DFT results

At the derived from AMSET without the carriers' screening of phonons (r2SCAN's bands fitted to HSE06's, with spin-orbit coupling), and from the phonons' Boltzmann equation (r2SCAN+rVV10) level, monoclinic Se2S (#5) (temperature: 300) shows a peak figure of merit with electrons at 600 K for the lattice scaled from 300 K of 0.61.